DFT results

Calculations on Mn2GeS4 (Pnma) (at 300 K) with r2SCAN yield a lattice thermal conductivity (k_L) of 2.4 W/m·K, a lattice thermal conductivity κ_l in the absence of isotopic disorder of 2.4 W/m·K, a lattice thermal conductivity including grain-boundary scattering (100 nm grains) of 1.7 W/m·K, a thermal diffusivity α (lattice only) of 1.3 mm²/s, an isochoric volumetric heat capacity of 1.86 MJ/(m³ K) and an anharmonic phonon line width in % of frequency (heat-capacity-weighted average) of 3.1.